Nb4VRu (P4/mmm) / DFT-r2SCAN / unit cell volume (6 atoms): 98.84 Å³